Calculated properties

| compound | symmetry | theory | result |
|---|---|---|---|
| thallium magnesium manganese telluride TlMgMnTe3 | #11 | r2SCAN+rVV10 | electric field gradient (EFG) Vzz at manganese nuclei 2.00 ×10²¹ V/m²; electric field gradient asymmetry η at the manganese nucleus 0.58; Mn quadrupolar coupling magnitude 16.0 MHz; frequency of the uppermost Mn NQR line 4.53 MHz |
| calcium platinum silver germanide Ca2Pt4AgGe3 | #115 | r²SCAN | electric field gradient (EFG) Vzz at calcium nuclei 1.41 ×10²¹ V/m²; electric field gradient asymmetry η at the calcium nucleus 0.06; Ca quadrupolar coupling magnitude 1.39 MHz; frequency of the uppermost Ca NQR line 0.298 MHz; electric field gradient asymmetry η at the silver nucleus 0.00 |
| lanthanum manganese gallium germanide LaMn6GaGe5 | #38 | r²SCAN | electric field gradient (EFG) Vzz at lanthanum nuclei 1.71 ×10²¹ V/m²; electric field gradient asymmetry η at the lanthanum nucleus 0.89; La quadrupolar coupling magnitude 8.50 MHz; frequency of the uppermost La NQR line 1.67 MHz; electric field gradient (EFG) Vzz at gallium nuclei -13.2 ×10²¹ V/m²; electric field gradient asymmetry η at the gallium nucleus 0.23 |
| rubidium thallium silver bromide Rb2TlAgBr6 | #14 | r2SCAN+rVV10 | electric field gradient (EFG) Vzz at rubidium nuclei 1.48 ×10²¹ V/m²; electric field gradient asymmetry η at the rubidium nucleus 0.21; Rb quadrupolar coupling magnitude 4.78 MHz; frequency of the uppermost Rb NQR line 2.41 MHz; electric field gradient (EFG) Vzz at thallium nuclei 5.90 ×10²¹ V/m²; electric field gradient asymmetry η at the thallium nucleus 0.08 |
| Zr-In compound ZrIn5 | #8 | r²SCAN | electric field gradient (EFG) Vzz at zirconium nuclei -6.02 ×10²¹ V/m²; electric field gradient asymmetry η at the zirconium nucleus 0.29; Zr quadrupolar coupling magnitude 25.6 MHz; frequency of the uppermost Zr NQR line 7.56 MHz |
| FePO4 | Pbca | r2SCAN+U | electric field gradient (EFG) Vzz at iron nuclei 2.18 ×10²¹ V/m²; electric field gradient asymmetry η at the iron nucleus 0.88; electric field gradient (EFG) Vzz at phosphorus nuclei 0.83 ×10²¹ V/m²; electric field gradient asymmetry η at the phosphorus nucleus 0.68 |
| Sr-In-Sn compound Sr3In2Sn | #65 | r²SCAN | electric field gradient (EFG) Vzz at indium nuclei -1.21 ×10²¹ V/m²; electric field gradient asymmetry η at the indium nucleus 0.10; In quadrupolar coupling magnitude 22.6 MHz; frequency of the uppermost In NQR line 3.77 MHz; electric field gradient (EFG) Vzz at tin nuclei 13.3 ×10²¹ V/m²; electric field gradient asymmetry η at the tin nucleus 0.15 |
| SrNiCu3 | Cmcm | r²SCAN | electric field gradient (EFG) Vzz at strontium nuclei -7.00 ×10²¹ V/m²; electric field gradient asymmetry η at the strontium nucleus 0.41; Sr quadrupolar coupling magnitude 51.6 MHz; frequency of the uppermost Sr NQR line 8.49 MHz; electric field gradient (EFG) Vzz at nickel nuclei -0.87 ×10²¹ V/m²; electric field gradient asymmetry η at the nickel nucleus 0.34 |
| Cm2SeCl4 | #15 | r2SCAN+rVV10 | electric field gradient (EFG) Vzz at selenium nuclei 3.13 ×10²¹ V/m²; electric field gradient asymmetry η at the selenium nucleus 0.20 |
| Rb5GaCl6 | C2/m | r2SCAN+rVV10 | electric field gradient (EFG) Vzz at gallium nuclei -0.10 ×10²¹ V/m²; electric field gradient asymmetry η at the gallium nucleus 0.33; Ga quadrupolar coupling magnitude 0.414 MHz; frequency of the uppermost Ga NQR line 0.211 MHz |
| scandium iron germanide Sc2Fe3Ge | #194 | r²SCAN | electric field gradient (EFG) Vzz at germanium nuclei -4.54 ×10²¹ V/m²; electric field gradient asymmetry η at the germanium nucleus 0.00; Ge quadrupolar coupling magnitude 21.5 MHz; frequency of the uppermost Ge NQR line 3.59 MHz |
| Pd-In-Ga compound Pd3In2Ga2 | #71 | r²SCAN | electric field gradient (EFG) Vzz at indium nuclei 10.4 ×10²¹ V/m²; electric field gradient asymmetry η at the indium nucleus 0.07; In quadrupolar coupling magnitude 194 MHz; frequency of the uppermost In NQR line 32.3 MHz; electric field gradient (EFG) Vzz at gallium nuclei 7.99 ×10²¹ V/m²; electric field gradient asymmetry η at the gallium nucleus 0.84 |